Computed values

Within rVV10, monoclinic PtSn$_{3}$Zr$_{2}$Se$_{6}$Te$_{6}$ in Cm is found to have a conventional cell volume (Z = 2) of 1024 Å³ and a volume per atom of 28.45 Å³.

Within DFT-PBEsol, tetragonal InNi$_{2}$Co$_{2}$U in P$\bar{4}$m2 is found to have a conventional cell volume (12 atoms) of 163.0 Å³.

hexagonal zinc sulphide was studied in AM05, where its conventional cell volume equals 77.52 Å³ and its number of formula units Z equals 2.

tetragonal AgH$_{4}$WNS$_{4}$ in I$\bar{4}$ was studied in HSE06+D3, where its conventional cell volume (22 atoms) equals 373.1 Å³ and its volume per atom equals 16.96 Å³.